Computed values

Li2CoSiO4 (lithium cobalt silicate) (space group Pna2_1) was studied in r2SCAN+U, where its principal component of the electric field gradient at the cobalt site equals -1.54 ×10²¹ V/m², its (Vxx − Vyy)/Vzz at the Co site equals 0.27, its absolute value of eQV_zz/h at the cobalt nucleus equals 15.6 MHz, its highest Co NQR frequency equals 3.32 MHz, its principal component of the electric field gradient at the silicon site equals 0.31 ×10²¹ V/m² and its (Vxx − Vyy)/Vzz at the Si site equals 0.67. InPS2Se2 (space group P1) was studied in r²SCAN, where its softest optical mode frequency at q = 0 (negative if unstable) equals 62.48 1/cm, its mean clamped-ion dielectric constant equals 5.708 and its mean long-wavelength refractive index equals 2.389. Y3NiAlSe7 (space group P6_3) was studied in r²SCAN, where its heat of formation equals -1.62 eV/atom. NiInO3 (space group P21/c) was studied in r2SCAN+U, where its average volume per atom equals 10.2 Å3/atom. Within r2SCAN+rVV10, HfS3 (hafnium trisulfide) (space group P2_1/m) is found to have a ratio of bulk to shear moduli (K/G) of 1.58, a longitudinal acoustic velocity of 3.85 km s⁻¹, a transverse elastic wave velocity vt of 2.26 km s⁻¹, a vm of 2.50 km s⁻¹, a Debye temperature TD of 272 K and a κ_min of 0.62 W m-1 K-1. Within r2SCAN+U, V5O12 (space group C2) is found to have a crystal density of 3.79 g/cm^3. Within RPBE, a (10-11)-oriented Ni3In2Ge surface (space group P6/mmm) (slab: large) is found to have a H adsorption energy (RPBE) of -0.02 eV, a Cl adsorption energy (RPBE) of -0.78 eV and a RPBE adsorption energy difference E_ads(H) − E_ads(Cl) of 0.76 eV. Within HSE12, a film with its surfaces parallel to the (101) planes of Ba4CaZn (film thickness ~8 Å, plane indexed on the ordered lattice) (remark: doubtful: this k-mesh is coarse for a metal) is found to have an electron work function of 2.30 eV. Within r2SCAN+rVV10, CaInP (space group Pnma) is found to have a splitting of the top two valence bands of 0.96 eV. HgMn6Te7 (space group I-4m2) was studied in MACE-MPA-0 (machine-learned potential), where its average volume per atom equals 33.6 Å3/atom. When unstrained CdSiP2 (chalcopyrite, I-42d) is measured, the hole mass is 0.7 m_e. CdSiP2 (space group I-42d) (-2.4% uniaxial strain along [110]) was studied in GLLB-SC, where its directionally averaged hole effective mass (harmonic mean) equals 0.366 m0. Within r2SCAN + spin-orbit coupling, conduction-band electrons in Pt2TeSe3 (space group C2/m) (remark: The undoped crystal's own electrons and holes change the coefficient by 10 μV/K or more up to 10¹⁹ per cm³ at 300 K, up to 10²⁰ at 600 K and up to 10²⁰ at 900 K, and the second set's often at heavier doping and lower temperature too. Those values hang on the gap, and on giving electrons and holes the same relaxation time. r2SCAN usually makes a gap too narrow. HSE06 gives these bands a gap of 0.30 eV) is found to have a thermopower S with 1e+18 carriers/cm³ at 900 K of -91 μV/K, a thermopower S with 1e+19 carriers/cm³ at 900 K of -96 μV/K, a thermopower S with 1e+20 carriers/cm³ at 900 K of -136 μV/K and a thermopower S with 1e+21 carriers/cm³ at 900 K of -113 μV/K.